DFT results

Task: estimate the PBEsol result for FeZrRbAs2 in I-4m2.
Answer: volume of the unit cell 252.9 Å³ and number of atoms in the cell 10

Q: What does OFR2 give for BaHN in I4mm?
A: The unit cell volume is 101.0 Å³, the number of formula units Z is 2 and the volume per atom is 16.84 Å³.

Task: estimate the SevenNet-0 (machine-learned potential) result for ordered Mg0.75Cd0.25 in Fm-3m.
Answer: conventional cell volume 350.7 Å³ and number of atoms in the cell 16

Q: What does r²SCAN give for Al2NiCo in P4/mmm (remark: doubtful)?
A: The cell volume is 46.63 Å³, the number of formula units Z is 1 and the volume per atom is 11.66 Å³.

Task: estimate the PBEsol result for YBiO4 in C2/c.
Answer: cell volume V (Z = 4) 313.2 Å³

Task: estimate the CHGNet 0.3.0 (machine-learned potential) result for VNb2N3 in P-6m2.
Answer: unit cell volume 123.9 Å³, number of atoms in the cell 12 and volume per atom 10.33 Å³

Q: What does PBEsol give for Cu4Bi4Hf2O8Se3S in Amm2?
A: The unit cell volume is 652.0 Å³, the number of formula units Z is 2 and the volume per atom is 14.82 Å³.

Q: What does r²SCAN give for LiSc2Rh3 in P4/mmm?
A: The unit cell volume (Z = 1) is 90.84 Å³ and the volume per atom is 15.14 Å³.

Q: What does HSE06 give for Pd3Cd2Si in R-3m?
A: The unit cell volume (hexagonal axes, Z = 3) is 296.8 Å³.

Q: What does PBEsol+SOC give for Pb in I4_1/amd?
A: The unit-cell volume (4 atoms) is 125.7 Å³.

Task: estimate the RPBE result for BiCu3O8Se2Cl francisite.
Answer: unit-cell volume (30 atoms) 507.9 Å³

Q: What does r²SCAN give for Al3Fe2La in P6/mmm?
A: The conventional cell volume is 107.3 Å³ and the number of atoms in the cell is 6.

Task: estimate the r²SCAN result for pyrochlore-type Zr2La2O7.
Answer: unit-cell volume (88 atoms) 1264 Å³

Q: What does EAM (force field) give for Zr6W in R-3?
A: The cell volume V (hexagonal axes) is 454.9 Å³ and the number of formula units Z is 3.

Q: What does PBEsol give for ordered Ga0.6Al0.4P0.8As0.2 in Cm?
A: The cell volume V (20 atoms) is 414.6 Å³ and the volume per atom is 20.73 Å³.

Task: estimate the LDA result for Ru2PtNi in Cmmm.
Answer: conventional cell volume 103.3 Å³, number of formula units Z 2 and volume per atom 12.92 Å³

Q: What does r²SCAN give for Pd9ScLa2 in P4/mmm?
A: The unit cell volume (Z = 1) is 211.1 Å³.

Task: estimate the r²SCAN result for ZnCu2Pt6 in Fmmm.
Answer: unit-cell volume 511.8 Å³, number of formula units Z 4 and volume per atom 14.22 Å³

Task: estimate the MACE-MPA-0 (machine-learned potential) result for Cu3Ni2Co in P3m1.
Answer: conventional cell volume (Z = 1) 68.43 Å³ and volume per atom 11.41 Å³

Q: What does r²SCAN give for Au2PtHfSr in Pmmn?
A: The unit-cell volume (10 atoms) is 231.6 Å³ and the volume per atom is 23.16 Å³.

Q: What does r²SCAN give for TaLuPbBaO6 in R3?
A: The conventional cell volume (hexagonal axes) is 441.9 Å³, the number of atoms in the cell is 30 and the volume per atom is 14.73 Å³.

Q: What does HSEsol give for BaAu2S2 in I4/mmm?
A: The conventional cell volume is 215.6 Å³, the number of atoms in the cell is 10 and the volume per atom is 21.56 Å³.

Q: What does HSE06 give for ThNaCsF6 in Amm2?
A: The volume of the unit cell (18 atoms) is 399.8 Å³.

Q: What does PET-OMat-S (machine-learned potential) give for ThIrCd in P-62m?
A: The volume of the unit cell (9 atoms) is 204.5 Å³.